Computed values

TlBiGe2Se6 in P1 by r2SCAN+rVV10 => cell volume V (Z = 1) 287.5 Å³, volume per atom 28.75 Å³
Cd5Ir6Al in Immm by PET-OMat-S (machine-learned potential) => cell volume V 398.3 Å³, number of atoms in the cell 24